We ran r²SCAN+rVV10 on monoclinic AuCd2GaS2Te2 in Cm and found that its volume of the conventional unit cell (Z = 2) is 461.8 Å³.

When rhombohedral silver thioarsenite (Ag3AsS3) in R3c is calculated with SevenNet-l3i5 (machine-learned potential) (remark: doubtful: it relaxed to a cell whose proportions differ from the given one's by over 8%), the volume of the conventional unit cell (hexagonal axes) is 970.6 Å³, the number of atoms in the cell is 42 and the volume per atom is 23.11 Å³.

We ran r2SCAN meta-GGA on La2SbO in P4/nmm and found that its unit-cell volume is 207.9 Å³, its number of atoms in the cell is 8 and its volume per atom is 25.99 Å³.

When double perovskite barium magnesium tungstate is calculated with BEEF-vdW, the conventional cell volume is 552.0 Å³ and the number of formula units Z is 4.

When 1T-hafnium diselenide in P-3m1 is calculated with PBE+D3(BJ), the cell volume (Z = 1) is 72.64 Å³.

When tetragonal AsIn2LiS2 in I-4m2 is calculated with DFT (PBEsol), the unit cell volume (12 atoms) is 290.3 Å³.

We ran MACE-MPA-0 (machine-learned potential) on alpha-scandium and found that its unit cell volume (2 atoms) is 48.63 Å³.

When ZrCuSn in Pnma is calculated with r2SCAN meta-GGA, the unit cell volume (12 atoms) is 223.9 Å³.

When hexagonal tin (Sn) in P63/mmc is calculated with LAK, the cell volume (8 atoms) is 304.3 Å³.

When triclinic Mn2Na3O5 in P-1 is calculated with r²SCAN+U, the unit cell volume is 214.0 Å³ and the number of formula units Z is 2.

When SrCa2As2P in Amm2 is calculated with MACE-MPA-0 (machine-learned potential), the cell volume (24 atoms) is 650.2 Å³ and the volume per atom is 27.09 Å³.

We ran r2SCAN meta-GGA on monoclinic As2CsSe7V in C2 and found that its conventional cell volume is 692.3 Å³, its number of formula units Z is 2 and its volume per atom is 31.47 Å³.

We ran r2SCAN meta-GGA on orthorhombic Hg3LaMg3Pd6Sr2 in F222 and found that its unit-cell volume (Z = 4) is 1322 Å³.

We ran r2SCAN meta-GGA on monoclinic Al4La3S12Y in Pm and found that its unit cell volume is 407.2 Å³, its number of atoms in the cell is 20 and its volume per atom is 20.36 Å³.

When trigonal Be3HgS3Te in P3m1 is calculated with PET-MAD-S 1.6+D3(BJ) (machine-learned potential), the unit cell volume (8 atoms) is 149.6 Å³ and the volume per atom is 18.70 Å³.

We ran r2SCAN meta-GGA on monoclinic CuP5Zr4 in P2/m and found that its cell volume V is 369.2 Å³ and its number of atoms in the cell is 20.

We ran DFT-LDA on cubic zirconium tungstate in P213 and found that its cell volume V (44 atoms) is 759.0 Å³.

We ran r²SCAN+rVV10 on rhombohedral rubidium germanium bromide (RbGeBr3) in R3m and found that its unit cell volume (hexagonal axes, 15 atoms) is 504.9 Å³.

We ran r2SCAN meta-GGA on orthorhombic H5RhSr in Pbcm and found that its unit cell volume is 282.2 Å³ and its number of atoms in the cell is 28.

When Cs2HgPdI6 in I4/mmm is calculated with HSEsol, the unit cell volume (Z = 2) is 824.6 Å³ and the volume per atom is 41.23 Å³.

We ran MACE-MPA-0 (machine-learned potential) on tetragonal BaPtZr in P4/nmm and found that its conventional cell volume is 179.7 Å³, its number of formula units Z is 2 and its volume per atom is 29.95 Å³.

We ran revTPSS on hexagonal AlCOY in P63mc and found that its cell volume V (8 atoms) is 107.2 Å³ and its volume per atom is 13.41 Å³.

When cubic zinc telluride is calculated with PET-OMAD-S (machine-learned potential), the unit cell volume is 224.0 Å³ and the number of atoms in the cell is 8.

When InAlP2 in Pna21 is calculated with r²SCAN+rVV10, the unit-cell volume is 364.2 Å³ and the number of formula units Z is 4.

When trigonal BiLi3Nb2O9 in P-3m1 is calculated with r2SCAN meta-GGA, the volume of the conventional unit cell (15 atoms) is 191.2 Å³ and the volume per atom is 12.75 Å³.

We ran PET-MAD-S 1.6+D3(BJ) (machine-learned potential) on rhombohedral BiI6Sb in R3 and found that its cell volume V (hexagonal axes) is 997.2 Å³ and its number of formula units Z is 3.

When Sr2ZrTiO6 in I4/m is calculated with DFT (PBE), the unit cell volume (20 atoms) is 263.2 Å³.

We ran r2SCAN meta-GGA on 4H-copper and found that its cell volume V (4 atoms) is 45.79 Å³.

When monoclinic CoSbTi2 in P21/m is calculated with HSE06 hybrid DFT, the cell volume (8 atoms) is 134.1 Å³ and the volume per atom is 16.76 Å³.

We ran r²SCAN+rVV10 on cubic Cu4GaSc in F-43m and found that its volume of the unit cell (Z = 4) is 322.0 Å³.

When monoclinic Ag2CdSe2SiTe2 in Cm is calculated with r2SCAN meta-GGA, the cell volume is 910.9 Å³ and the number of formula units Z is 4.

We ran PBE+U on Gd2LaNi9 in R-3m and found that its unit cell volume (hexagonal axes, Z = 3) is 535.3 Å³.